Calculated properties

- ordered Sc3.5Ga1.5N [#65]: r2SCAN reflectivity for light of wavelength 450 nm 49 %, reflectivity for light of wavelength 550 nm 50 %, reflectivity for light of wavelength 633 nm 51 %, reflectivity for light of wavelength 650 nm 52 %
- Sn2Ge2SeTe3 [Pm], +1.6% uniaxial strain along [010]: r2SCAN+rVV10 longest Ge–neighbour distance in the first coordination sphere 2.812 Å, mean transverse strain ε_trans -0.661 %
- Fm-3m PbS(100) on P41212 TeO2(101): r2SCAN+rVV10 separation work 0.458 J/m², closest atomic contact across the interface 2.52 Å, potential step due to the interface dipole 0.0466 eV
- MgPt6Si [#123]: PBEsol lowest optical-branch frequency at the BZ center (negative for an imaginary mode) 63.24 cm^-1
- Ba2CaWO6 [#87]: r2SCAN with HSE06 band edges (remark: only lower bounds) p-type pinning level above the valence band edge 1.66 eV, n-type Fermi-level limit below the conduction band edge -0.38 eV
- L-Mg2NF: r2SCAN average atomic basin volume of magnesium from Bader analysis 5.0 Å³, average atomic basin volume of nitrogen from Bader analysis 19.8 Å³, average atomic basin volume of fluorine from Bader analysis 14.0 Å³
- V2CrGe [#131]: r2SCAN average V Bader charge 0.55 e, average Cr Bader charge 0.17 e, average Ge Bader charge -1.27 e
- La7Co2In3 [Cmmm]: r2SCAN resistivity × MFP, worst axis 58.2 ×10⁻¹⁶ Ω m²